1. orthorhombic VMoIrPt (Pmmm): r2SCAN meta-GGA E_form -0.46 eV/atom
2. monoclinic LuGa₃O₆ (P2₁/c): r2SCAN meta-GGA density ρ 6.84 g/cc, decomposition energy ΔEd (compound minus competing phases) 76 meV atom⁻¹, cohesive energy per atom 5.47 eV/atom
3. rhombohedral La₂Rh₃Zn (R3̄m), Cu incorporated on the Zn sublattice, 1 out of 4: PET-MAD-S 1.6 (machine-learned potential) substitutional energy 0.66 eV
4. monoclinic Ba₆Ti₇Ta₉O₄₂ (Cm): r2SCAN meta-GGA magnetic moment 0.00 μB per atom
5. monoclinic Ca₂Au₂Al₃ (C2/m): r2SCAN meta-GGA total DOS at the Fermi energy calculated with SOC 0.48 per eV per atom
6. rhombohedral Eu₃Zn₂Sb₃O₁₄ (R3̄m): r2SCAN meta-GGA me* 8.20 mₑ
7. tetragonal Cu₂CdSiS₄ (I4̄2m): DFT (PBEsol) E_form -0.55 eV/atom
8. monoclinic Hf₃ZrO₈ (C2/m): DD-RSH-CAM computed largest energy gap near the Fermi level 6.779 eV, computed HOMO-LUMO gap 6.779 eV
9. tetradymite-type Hf₂PTe₂ (R3̄m): r²SCAN+D3(BJ) D(E) averaged from about 0.2 eV below to about 0.2 eV above EF 0.307 states/eV per atom
10. tetragonal NaTlCdF₆ (P4₂nm): r2SCAN meta-GGA mean atomic volume 15.2 Å3/atom
11. Lu5TlWO12 (P1): r2SCAN meta-GGA (remark: doubtful) mh* (harmonic average over directions) 1.688 mₑ
12. rhombohedral PbSnSeTe (R3̄m): rev-vdW-DF2 lowest optical-branch frequency at the BZ center (negative for an imaginary mode) -25.72 1/cm
13. orthorhombic silver(I) thiocyanate (Pnnm): r2SCAN meta-GGA average on-site harmonic force constant for silver 45 N/m, average on-site harmonic force constant for carbon 760 N/m, average on-site harmonic force constant for nitrogen 615 N/m, average on-site harmonic force constant for sulfur 219 N/m
14. monoclinic Y₆Ag₃Al (P2₁/m): r2SCAN meta-GGA EFG Vzz (Al) 0.97 ×10²¹ V/m², EFG asymmetry parameter η at the Al site 0.11, Al quadrupolar coupling constant CQ (absolute value) 3.44 MHz, frequency of the uppermost Al NQR line 1.03 MHz
15. rhombohedral AlIrF₆ (R3̄): r2SCAN meta-GGA electron polaron coupling constant α 4.69, polaron binding energy for electrons 396 meV, average energy of the polar longitudinal-optic modes 79 meV
16. tetragonal SrAg₂InS₄ (I4̄2m): r2SCAN meta-GGA average QTAIM atomic volume of Ag 21.0 Å^3, average QTAIM atomic volume of Sr 19.0 Å^3, average QTAIM atomic volume of In 17.3 Å^3, average QTAIM atomic volume of S 26.4 Å^3
17. CaMgGe2O6 (C2/c), Mn on Mg's site: r²SCAN with HSE06 band edges (+/2+) double donor level above the valence band 1.81 eV, (+/2+) double donor level below the conduction band 3.36 eV, (0/+) donor level above the valence band 2.87 eV, (0/+) donor level below the conduction band 2.30 eV
18. TaNbW2S8 (P-6m2), Cl substituting for S (site 2 of 4), 1 in 24: r²SCAN+D3(BJ) D(E) averaged from about 0.4 eV below to about 0.4 eV above EF 0.415 states/eV per atom
19. tetragonal GaAlN₂ (I4̄2d), C incorporated on the N sublattice, growth conditions giving the lowest defect formation energy: r²SCAN with HSE06 band edges ΔEf(q = +2) with the Fermi energy at the VBM 2.95 eV, ΔEf(q = 0) with the Fermi energy at the VBM 3.19 eV, ΔEf(q = -1) with the Fermi energy at the VBM 4.70 eV
20. garnet YAG, interstitial Ge diffusion, q = +4: r2SCAN meta-GGA (remark: r2SCAN's barrier changed by -0.59 eV from the smaller supercell to the larger, so it may not be converged in the cell's size; In r2SCAN a form with the displaced host atom further from the guest, or the host further rearranged, lies up to 0.6 eV below the lowest compact form) energy barrier for three-dimensional migration 1.41 eV
21. TiMoTe3F (P3m1): r²SCAN+rVV10 square root of the c-axis mean-square displacement (MSD) of Ti at 298 K 0.102 Å, u_rms of Ti perpendicular to c at 298 K 0.104 Å, square root of the c-axis mean-square displacement (MSD) of Mo at 298 K 0.069 Å, u_rms of Mo perpendicular to c at 298 K 0.078 Å, square root of the c-axis mean-square displacement (MSD) of Te at 298 K 0.085 Å, u_rms of Te perpendicular to c at 298 K 0.088 Å
22. tetragonal AgZnIn (P4/nmm): r2SCAN meta-GGA ε′(633 nm) -33, Im(ε) at 633 nm 31
23. monoclinic InGeF₃ (Cm): HSE06 hybrid DFT computed band gap 3.17 eV
24. tetragonal WNi₈ (I4/mmm): WC computed band gap 0.00 eV
25. HoFe4Al8 (I4/mmm): r2SCAN meta-GGA (remark: 4f levels left out) computed band gap 0.00 eV
26. V6AuSb (Pm-3): r2SCAN meta-GGA plasma energy 1.23 eV, rms Fermi velocity ⟨v_F²⟩^(1/2) 1.55 ×10⁵ m/s, product of electrical resistivity ρ and carrier mean free path λ 52.8 ×10⁻¹⁶ Ω m²
27. ScInO3 (P63/mmc): r2SCAN meta-GGA lowest optical-branch frequency at the BZ center (negative for an imaginary mode) -121.2 1/cm
28. ferropseudobrookite (iron dititanate), T = 600 K: r²SCAN+U wavenumber below which modes carry 50% of the heat in a polycrystal with 100 nm grains 95 1/cm, wavenumber below which modes carry 90% of the heat in a polycrystal with 100 nm grains 389 1/cm
29. monoclinic La₂O(CN₂)₂ (C2/c): r2SCAN meta-GGA ε(0) 14.0
30. monoclinic Ba₂WO₃F₄ (Cc), n-type carriers: r²SCAN+SOC S (900 K, doping 1e+18 cm⁻³) -773 μV K⁻¹, S (900 K, doping 1e+19 cm⁻³) -575 μV K⁻¹, S (900 K, doping 1e+20 cm⁻³) -376 μV K⁻¹, S (900 K, doping 1e+21 cm⁻³) -172 μV K⁻¹
31. ScInW2O8 (P-3m1), at 8 GPa: r2SCAN meta-GGA a 5.689 Å, lattice constant c 6.686 Å, density ρ 5.808 g/cc, mean distance to the closest neighbouring atom 1.859 Å, min. O–1NN distance 1.743 Å, maximum first-shell O–neighbour separation r_max 1.774 Å
32. La2TiPd3Sb4 (P-4m2): r2SCAN meta-GGA mean atomic volume 23.4 Å3/atom